First-principles data

## Mn4Bi3 in C2/m
r2SCAN meta-GGA results
remark: doubtful
cell volume: 645.6 Å³
number of formula units Z: 4